formula; space group; functional; result
Si7 Sn1; P4̄3m; BLYP; "unit cell volume 184.9 Å³; number of formula units Z 1"
Pb4 S5 Sn1; R3̄m; r2SCAN; unit cell volume (hexagonal axes, 30 atoms) 787.3 Å³
Ca2 Ir1; Fm3̄m; PET-OMAD-S (machine-learned potential); "conventional cell volume 309.7 Å³; number of formula units Z 4"
RaAg2SiSe4; I222; PBEsol; "unit cell volume 419.7 Å³; number of formula units Z 2"
As4 Fe1 Mn3; Pm; SevenNet-l3i5 (machine-learned potential); unit cell volume (Z = 1) 112.9 Å³
Se2 Zn3; P4mm; PET-OMat-S (machine-learned potential); "conventional cell volume 156.3 Å³; number of formula units Z 1"
Al3 Ga2 In2 Sb7; R3m; PET-OMat-S (machine-learned potential); conventional cell volume (hexagonal axes, Z = 3) 1341 Å³
Al8 Ba1 Cs1 La1 Mg8 N16 Sr1; I4̄; r2SCAN; unit-cell volume (Z = 2) 918.0 Å³
Cl6 Li1 Tl1 Zr1; P3̄1c; r2SCAN+rVV10; conventional cell volume (18 atoms) 502.4 Å³
Ag2 Li1 S4 V1; P4̄2m; r2SCAN; unit-cell volume (8 atoms) 210.2 Å³
PtAuIn3; P2/m; PBEsol; "unit cell volume 208.1 Å³; number of atoms in the cell 10; volume per atom 20.81 Å³"
Ba3 Ga3 Nb1 O14 Si2; P321; PBEsol; "volume of the unit cell 324.7 Å³; number of formula units Z 1"
Ca1 O8 Th1 V2; I4̄; r2SCAN+U; "volume of the unit cell 1514 Å³; number of atoms in the cell 120; volume per atom 12.62 Å³"
Po1 Zr1; P6₃/mmc; PBEsol+SOC; volume of the conventional unit cell (4 atoms) 100.5 Å³
B2 GdRh; -; r2SCAN; "conventional cell volume 40.96 Å³; number of atoms in the cell 2"
As1 Cl1 Hg3 S4; P6₃mc; r2SCAN; "volume of the conventional unit cell 452.2 Å³; number of atoms in the cell 18"
Cu1 Ga1 Se2; P3m1; PBEsol; unit cell volume (Z = 1) 87.17 Å³
N1 O1 Sb1; Cc; MS2; "cell volume V 238.6 Å³; number of atoms in the cell 12; volume per atom 19.89 Å³"
Mo1 Si1 Sn1; P3₂12; PBEsol; conventional cell volume (Z = 3) 145.9 Å³
Fe1 Mn1; Pm3̄m; PBE; "cell volume 22.16 Å³; number of formula units Z 1"
LaThAs2S2; P4mm; PBE; "cell volume 138.8 Å³; number of atoms in the cell 6"
As2 Ga3 P1; I4̄m2; r2SCAN+D3(BJ); "cell volume V 261.5 Å³; number of formula units Z 2"
C4H5NO4S; P-1; rVV10; "unit cell volume (30 atoms) 297.7 Å³; volume per atom 9.922 Å³"
As1 Re1 V1; P4/nmm; optPBE-vdW; unit-cell volume (Z = 2) 97.14 Å³
In1 Mg2; I4/mmm; rSCAN; "volume of the conventional unit cell 136.4 Å³; number of formula units Z 2; volume per atom 22.74 Å³"
rhombohedral MoS₂; -; rev-vdW-DF2; "cell volume (hexagonal axes, 9 atoms) 160.0 Å³; volume per atom 17.78 Å³"
Au4 Ge4 La3 Y1; C2/m; r2SCAN; volume of the unit cell (Z = 2) 560.1 Å³
Cu1 K1 P1 Rb1; Pbcm; r2SCAN+rVV10; volume of the unit cell (Z = 4) 430.9 Å³
LT-TiPtGe; -; PBEsol; conventional cell volume (Z = 4) 207.3 Å³
Y2GaAg; Fm-3m; r2SCAN+SOC; "volume of the unit cell 374.9 Å³; number of atoms in the cell 16; volume per atom 23.43 Å³"
Pd3 Sr1 Zn2; P6/mmm; r2SCAN; "cell volume V (Z = 1) 109.4 Å³; volume per atom 18.24 Å³"
CdCo2Ge; Fm-3m; PBEsol; "unit cell volume 205.4 Å³; number of atoms in the cell 16"